Calculated properties

HSEsol gives tetragonal Zr4Sc (I4/m, #87) a cell volume (Z = 2) of 227.6 Å³ and a volume per atom of 22.76 Å³.